{"formula": "Y₅ScFe₂O₂", "sg": "Amm2", "xc": "HSE", "remark": "doubtful: the cell isn't fully relaxed", "cell volume V (20 atoms) [Å³]": 405.5}
{"formula": "YTiZrIr₂", "sg": "I4̄m2", "xc": "PET-OMAD-S (machine-learned potential)", "unit cell volume [Å³]": 201.6, "number of formula units Z": 2}
{"formula": "TaNbCSe₂", "sg": "P3m1", "xc": "r²SCAN+D3(BJ)", "unit cell volume [Å³]": 85.90, "number of atoms in the cell": 5, "volume per atom [Å³]": 17.18}
{"formula": "MnFe₂AlO₄(OH)₄", "sg": "P2₁", "xc": "r²SCAN", "unit-cell volume [Å³]": 254.4, "number of formula units Z": 2}